{"compound": "VRu3Si2", "space_group": "P4/nmm", "system": "double counting: fixed, bands: r2scan, kelvin: 600", "method": "r²SCAN+DMFT at 600 K with a fixed double counting", "magnetic-ion PDOS normalized to the total DOS at the poorer DMFT gap edge (0 when the gap is absent or determined by a wide band) [%]": 0.00}
{"compound": "MnB4O7", "space_group": "Cmcm", "system": "double counting: following, bands: pbesol, kelvin: 600", "method": "PBEsol+DMFT at 600 K with no U on the anions", "magnetic-ion PDOS normalized to the total DOS at the poorer DMFT gap edge (0 when the gap is absent or determined by a wide band) [%]": 58}
{"compound": "Z-phase TaCrN", "space_group": "P4/nmm", "method": "PBEsol+DMFT at 600 K", "magnetic-ion PDOS normalized to the total DOS at the poorer DMFT gap edge (0 when the gap is absent or determined by a wide band) [%]": 0.00}
{"compound": "Mo2VLiN4", "space_group": "Pnnm", "system": "double counting: following, bands: r2scan, kelvin: 600", "method": "r²SCAN+DMFT at 600 K", "magnetic-ion PDOS normalized to the total DOS at the poorer DMFT gap edge (0 when the gap is absent or determined by a wide band) [%]": 0.00}
{"compound": "GaRh4NiFe6", "space_group": "P4/mmm", "method": "PBEsol+DMFT at 600 K with a fixed double counting", "magnetic-ion PDOS normalized to the total DOS at the poorer DMFT gap edge (0 when the gap is absent or determined by a wide band) [%]": 0.00, "DMFT average long-lived local moment per Fe atom [μB]": 2.55}
{"compound": "FeGe2", "space_group": "I4/mcm", "system": "j: 0.41, double counting: fixed, bands: pbesol, kelvin: 600", "method": "PBEsol+DMFT at 600 K with J = 0.41 eV and a fixed double counting", "magnetic-ion PDOS normalized to the total DOS at the poorer DMFT gap edge (0 when the gap is absent or determined by a wide band) [%]": 0.00}
{"compound": "L21 GaTiFe2", "system": "double counting: fixed, kelvin: 600", "method": "r²SCAN+DMFT at 600 K with a fixed double counting", "magnetic-ion PDOS normalized to the total DOS at the poorer DMFT gap edge (0 when the gap is absent or determined by a wide band) [%]": 0.00}
{"compound": "Cu2LaO4", "space_group": "C2/c", "method": "r²SCAN+DMFT at 600 K", "magnetic-ion PDOS normalized to the total DOS at the poorer DMFT gap edge (0 when the gap is absent or determined by a wide band) [%]": 11}
{"compound": "V4BaO9", "space_group": "P4/n", "system": "double counting: following, bands: pbesol, kelvin: 600", "method": "PBEsol+DMFT at 600 K", "magnetic-ion PDOS normalized to the total DOS at the poorer DMFT gap edge (0 when the gap is absent or determined by a wide band) [%]": 80}
{"compound": "Ga3Co4Ge", "space_group": "Im-3m", "system": "j: 0.0, double counting: fixed, bands: pbesol, kelvin: 600", "method": "PBEsol+DMFT at 600 K with J = 0 eV and a fixed double counting", "magnetic-ion PDOS normalized to the total DOS at the poorer DMFT gap edge (0 when the gap is absent or determined by a wide band) [%]": 0.00}
{"compound": "Ti4SiC2", "space_group": "P6_3/mmc", "system": "double counting: fixed, bands: r2scan, kelvin: 600", "method": "r²SCAN+DMFT at 600 K with a fixed double counting", "magnetic-ion PDOS normalized to the total DOS at the poorer DMFT gap edge (0 when the gap is absent or determined by a wide band) [%]": 0.00}
{"compound": "Y2Co3Ru", "space_group": "R-3m", "system": "double counting: fixed, bands: r2scan, kelvin: 600", "method": "r²SCAN+DMFT at 600 K with a fixed double counting", "magnetic-ion PDOS normalized to the total DOS at the poorer DMFT gap edge (0 when the gap is absent or determined by a wide band) [%]": 0.00}
{"compound": "CoPdSe2", "space_group": "P42/mmc", "system": "double counting: fixed, bands: r2scan, kelvin: 600", "method": "r²SCAN+DMFT at 600 K with a fixed double counting", "magnetic-ion PDOS normalized to the total DOS at the poorer DMFT gap edge (0 when the gap is absent or determined by a wide band) [%]": 0.00}
{"compound": "MgCu3Si4O12", "space_group": "Pmna", "system": "double counting: following, bands: r2scan, kelvin: 600", "method": "r²SCAN+DMFT at 600 K", "magnetic-ion PDOS normalized to the total DOS at the poorer DMFT gap edge (0 when the gap is absent or determined by a wide band) [%]": 45}
{"compound": "CoFe6Ge", "space_group": "R-3m", "method": "PBEsol+DMFT at 600 K with a fixed double counting", "magnetic-ion PDOS normalized to the total DOS at the poorer DMFT gap edge (0 when the gap is absent or determined by a wide band) [%]": 0.00, "DMFT average long-lived local moment per Fe atom [μB]": 1.80}
{"compound": "IrTi3N", "space_group": "Imma", "method": "PBEsol+DMFT at 600 K with a fixed double counting", "magnetic-ion PDOS normalized to the total DOS at the poorer DMFT gap edge (0 when the gap is absent or determined by a wide band) [%]": 0.00}